According to r²SCAN, KNiTiS3 (P21/m, No. 11) has an energy above the convex hull of 0.0 meV per atom, a cohesive energy of the solid of 4.48 eV per atom and a density of 3.28 g/cm³. According to r2SCAN+rVV10, CH3NH3SnI3 (Pm, No. 6) has an energy above the convex hull of 41 meV per atom, a cohesive energy of the solid of 3.25 eV per atom, a density of 3.67 g/cm³ and a formation energy per atom including spin-orbit coupling of -0.386 eV per atom. According to r²SCAN, ordered Ga0.75Al0.25N (Cm, No. 8) has an energy above the convex hull of 4 meV per atom, a cohesive energy of the solid of 4.80 eV per atom and a density of 5.45 g/cm³. At the r2SCAN+rVV10 level, Hg2CdS3 (Cmc21, No. 36) shows an energy above the convex hull of 32 meV per atom, a cohesive energy of the solid of 2.40 eV per atom, a density of 6.64 g/cm³ and a formation energy per atom including spin-orbit coupling of -0.398 eV per atom.